Computed values

Formula, Space group, Method, Remark, Result
Zr2PdPtAl2, P-6m2, r²SCAN, -, unit cell volume 103.1 Å³; number of atoms in the cell 6
MgCa2P2O8, "R-3m, #166", PBEsol, -, cell volume V (hexagonal axes) 424.7 Å³; number of formula units Z 3; volume per atom 10.89 Å³
Sn2MgFe3, "P6/mmm, #191", HSE06, doubtful, cell volume 114.4 Å³; number of formula units Z 1
AlTiIr2, "I4/mmm, #139", r²SCAN, -, volume of the unit cell 114.5 Å³; number of formula units Z 2
SnKCsF6, "P312, #149", r²SCAN, -, cell volume 205.5 Å³; number of formula units Z 1
GaTl2F5, "P2_1/m, #11", PBE, -, unit-cell volume 328.3 Å³; number of atoms in the cell 16
Ga2Rh4CrCd, "P4/mmm, #123", r²SCAN, -, cell volume V 113.7 Å³; number of formula units Z 1
GaIn2Co3Sc6, "Cmmm, #65", PBEsol, -, conventional cell volume 423.4 Å³; number of atoms in the cell 24; volume per atom 17.64 Å³
Ba2FeNbO6, Fm-3m, PBEsol, not the ground state, volume of the conventional unit cell (40 atoms) 528.5 Å³
Co6TiTa, "P-6m2, #187", PW91, -, unit cell volume (8 atoms) 94.42 Å³
Hg3MgSe3Te, "Amm2, #38", revTPSS, -, unit-cell volume 488.2 Å³; number of formula units Z 2
RhAs, P63/mmc, LDA, -, volume of the conventional unit cell (4 atoms) 62.63 Å³; volume per atom 15.66 Å³
SnInLa4Ge4, "P4/m, #83", PBEsol, -, unit cell volume 254.2 Å³; number of atoms in the cell 10; volume per atom 25.42 Å³
Ba3K, "P6_3/mmc, #194", PBEsol, -, volume of the conventional unit cell 494.4 Å³; number of atoms in the cell 8
Rh3Ru, "I4/mmm, #139", PBEsol, -, cell volume V 107.5 Å³; number of formula units Z 2
pyrochlore Y2Ti2O7, Fd-3m, LDA, -, conventional cell volume (Z = 8) 987.4 Å³